Computed values

* As₂SeSBr₂ (Pm): r2SCAN+D3(BJ) unit cell volume (Z = 1) 156.4 Å³
* RbAlS₂ (Ama2): SG4 cell volume V 503.3 Å³, number of atoms in the cell 16